First-principles data

B3LYP gives CaNb2O6 in Pbcn a total (electronic + ionic) dielectric constant of 19.5. In the lab, CaNb2O6 (Pbcn) shows a static permittivity of 22.8 (298 K, component 11, at 5-500 kHz).

r²SCAN predicts that K2NaIrH6 in Fm-3m has a total (electronic + ionic) dielectric constant of 7.9.